Q: What does r²SCAN+rVV10 give for Cs$_{3}$VAs$_{2}$ (C2/c)?
A: The unit cell volume is 912.7 Å³, the number of atoms in the cell is 24 and the volume per atom is 38.03 Å³.

Task: estimate the r²SCAN result for YbYAgS$_{3}$ (C2/m).
Answer: unit cell volume (Z = 4) 517.7 Å³

Task: estimate the HSE result for Rb$_{2}$Pb$_{2}$AsBi (P3m1).
Answer: volume of the conventional unit cell 236.5 Å³ and number of atoms in the cell 6

Task: estimate the GGA-PBEsol result for ScZrAl (I4mm).
Answer: unit cell volume 122.0 Å³ and number of formula units Z 2

Task: estimate the r²SCAN+rVV10 result for ordered Cs$_{2}$Mg$_{1.5}$Hg$_{1.5}$Te$_{4}$ (C2).
Answer: unit cell volume 1356 Å³ and number of atoms in the cell 36

Task: estimate the r²SCAN+SOC result for Ir$_{2}$PdGa$_{3}$ (P4/mmm).
Answer: volume of the conventional unit cell (Z = 1) 84.72 Å³ and volume per atom 14.12 Å³

Q: What does GGA-PBEsol give for Ga$_{2}$C (P6$_{3}$/mmc)?
A: The unit cell volume is 81.40 Å³ and the number of formula units Z is 2.

Task: estimate the Stillinger-Weber (force field) result for ordered CdSe$_{0.8}$Te$_{0.2}$ (R3m).
Answer: volume of the unit cell (hexagonal axes, 30 atoms) 865.8 Å³